| Compound | Space group | Theory | Result |
|---|---|---|---|
| Al$_{2}$CaLi$_{2}$MgN$_{4}$ | Pc | DFT (r2SCAN) | cell volume 224.2 Å³; number of formula units Z 2 |
| OZr$_{3}$ | R-3c | SevenNet-0 (machine-learned potential) | unit cell volume (hexagonal axes, Z = 6) 439.1 Å³; volume per atom 18.30 Å³ |
| Mg$_{2}$STe | P3m1 | PBEsol+D3(BJ) | unit cell volume 212.5 Å³; number of formula units Z 2; volume per atom 26.56 Å³ |
| Cs$_{2}$HgSe$_{2}$ | Pbam | DFT (r2SCAN) | volume of the conventional unit cell 417.6 Å³; number of atoms in the cell 10 |
| KLiSe | P4/nmm | DFT (r2SCAN) | unit cell volume (Z = 2) 146.3 Å³; volume per atom 24.38 Å³ |
| MoSi$_{2}$Zr | R-3m | SCAN | cell volume V (hexagonal axes) 206.5 Å³; number of atoms in the cell 12 |
| Li3Sc3Pd2PtSi3 | Imm2 | PET-OMAD-S (machine-learned potential) | unit cell volume 349.0 Å³; number of atoms in the cell 24 |
| NbO$_{6}$Rb$_{2}$Ta | Fm-3m | DFT (r2SCAN) | unit cell volume 527.6 Å³; number of atoms in the cell 40; volume per atom 13.19 Å³ |
| cubic CsLiMoO$_{4}$ | - | LDA+U | cell volume V (Z = 4) 562.9 Å³ |
| C40 NbSi$_{2}$ | - | DFT (PBEsol) | unit cell volume (9 atoms) 129.5 Å³ |
| Au$_{2}$InLaSn | P4/nmm | DFT (r2SCAN) | volume of the conventional unit cell 241.6 Å³; number of atoms in the cell 10 |
| YPtSb | F-43m | DFT-LDA | cell volume 272.2 Å³; number of formula units Z 4 |